When Zn<sub>4</sub>Mn<sub>2</sub>Sc (space group I4/mmm, no. 139) is calculated with GGA-PBEsol (remark: not the ground state; doubtful: two programs disagree under PBEsol), the volume of the conventional unit cell (14 atoms) is 199.4 Å³.

When BaRhInSn (space group R3m) is calculated with rev-vdW-DF2, the volume of the conventional unit cell (hexagonal axes) is 349.9 Å³ and the number of atoms in the cell is 12.

We ran GGA-PBEsol on La2GaAlO6 (space group P4/mmm) and found that its volume of the conventional unit cell (10 atoms) is 111.6 Å³ and its volume per atom is 11.16 Å³.

When HfZrO4 (space group I-4m2) is calculated with GGA-PBE, the volume of the conventional unit cell (12 atoms) is 173.0 Å³.

When Li<sub>2</sub>CN<sub>2</sub> (space group I4/mmm, no. 139) is calculated with DFT-LDA, the volume of the conventional unit cell is 110.1 Å³, the number of atoms in the cell is 10 and the volume per atom is 11.01 Å³.

We ran GFN1-xTB (tight binding) on ordered In<sub>0.625</sub>Al<sub>0.375</sub>P (space group Cm, no. 8) and found that its volume of the conventional unit cell is 777.9 Å³, its number of atoms in the cell is 32 and its volume per atom is 24.31 Å³.

When CrLaCl<sub>3</sub>F<sub>3</sub> (space group Fmm2, no. 42) is calculated with optPBE-vdW, the volume of the conventional unit cell (32 atoms) is 811.4 Å³.

We ran r2SCAN+D3(BJ) on ZrSe<sub>2</sub>Br<sub>2</sub> (space group C2/m, no. 12) and found that its volume of the conventional unit cell is 551.5 Å³ and its number of formula units Z is 4.